Simulation summary

orthorhombic Ni5Ge3 in Cmmm by DFT-PBEsol => unit cell volume 186.6 Å³, number of atoms in the cell 16
trigonal In2Sn7 in P-31m by MACE-MPA-0 (machine-learned potential) => volume of the unit cell (9 atoms) 247.8 Å³
orthorhombic LaMg10Ag2 in Fmmm by DFT-r2SCAN => unit cell volume 1178 Å³, number of atoms in the cell 52
orthorhombic La2MgGa in Cmcm by DFT-r2SCAN => volume of the unit cell (16 atoms) 447.2 Å³, volume per atom 27.95 Å³
monoclinic InGa3As3P in Pm by r2SCAN+rVV10 => unit-cell volume (8 atoms) 185.6 Å³, volume per atom 23.20 Å³
trigonal MnThBr6 in P-31m by r2SCAN+U+rVV10 => unit cell volume (Z = 1) 271.7 Å³
monoclinic GaTaAs2Br2 in Pm by PBE+D3(BJ) => unit cell volume 137.6 Å³, number of formula units Z 1
cubic HfMn7Co16Si8 in Fm-3m by DFT-r2SCAN => unit cell volume 1428 Å³, number of atoms in the cell 128
CsCl-type LuHg in Pm-3m by PET-MAD-S 1.6 (machine-learned potential) => unit-cell volume 47.40 Å³, number of formula units Z 1
cubic CdScPdNi in F-43m by DFT-HSE06 => conventional cell volume 262.7 Å³, number of atoms in the cell 16
rhombohedral InGa5BAs7 in R3m by DFT-PBEsol => unit cell volume (hexagonal axes) 930.5 Å³, number of atoms in the cell 42
orthorhombic Mg3SiO in Imma by DFT-r2SCAN => unit cell volume 291.2 Å³, number of atoms in the cell 20
trigonal CuBiTe2 in P3m1 by DFT-PBE => unit cell volume 137.8 Å³, number of formula units Z 1
monoclinic MnCo3B4 in Pm by DFT-r2SCAN => unit cell volume (Z = 1) 62.56 Å³, volume per atom 7.820 Å³
WRe2S5Te in Cm by SCAN+rVV10 => volume of the unit cell 349.7 Å³, number of formula units Z 2
tetragonal Hf2VN3 in I4/mmm by DFT-PBE (remark: doubtful) => unit cell volume (12 atoms) 133.0 Å³
Zr3RhZn2 in P4/mmm by DFT-r2SCAN => conventional cell volume (Z = 1) 108.5 Å³
monoclinic SrHfSnS5 in C2/m by DFT-r2SCAN => unit cell volume (Z = 12) 2236 Å³, volume per atom 23.29 Å³
tetragonal LaNiRhP2 in P4/nmm by DFT-r2SCAN => unit cell volume (10 atoms) 160.4 Å³
triclinic Ba4Fe3Cr(SO4)8 in P1 by r2SCAN+U => unit-cell volume 670.1 Å³, number of atoms in the cell 48, volume per atom 13.96 Å³
half-Heusler HfRhAs in F-43m by optB88-vdW => cell volume 227.7 Å³, number of atoms in the cell 12, volume per atom 18.97 Å³
orthorhombic Ba2MoN2 in P2_12_12 by DFT-r2SCAN => cell volume V (40 atoms) 1137 Å³
Sr2SeSO6 in Pm by SevenNet-l3i5 (machine-learned potential) => volume of the conventional unit cell 154.7 Å³, number of formula units Z 1
orthorhombic Hf3O4F4 in Cmmm by DFT-r2SCAN => volume of the unit cell (Z = 2) 298.1 Å³, volume per atom 13.55 Å³